According to r²SCAN with the gap of HSE06, with independent particles, Bi3Hf6Ir6PdPt2Sb6Sc3 in Imm2 has an Im(ñ) of the film at 365 nm of 2.49 and a film refractive index at 365 nm of 4.01.
At the r²SCAN, with independent particles level, yttrium copper silicide (YCu2Si2) in I4/mmm shows an Im(ñ) of the film at 365 nm of 2.44 and a film refractive index at 365 nm of 2.52.